Simulation summary

crystal; symmetry; functional; result
Rh2GeS5; P2/m; r²SCAN+rVV10; "volume of the conventional unit cell (Z = 2) 292.8 Å³; volume per atom 18.30 Å³"
LuF3; Pm-3m, cubic; GGA-PBE; "cell volume V 76.72 Å³; number of formula units Z 1; volume per atom 19.18 Å³"